Q: What does r2SCAN give for Y4N3S (P6_3/mmc, hexagonal)?
A: The Re(ε) at 633 nm is 1.3 and the imaginary part of the relative permittivity at 633 nm is 0.83.